Calculated properties

PBEsol run on AgCu2ZrSe4 (I-42m) finished: unit cell volume = 370.5 Å³, number of formula units Z = 2